ZnNi2Ce (R-3m, rhombohedral)
functional: r²SCAN
maximum local magnetic moment: 0.88 μB
net magnetization: 0.00 T
absolute DOS spin polarization at EF: 0.0 %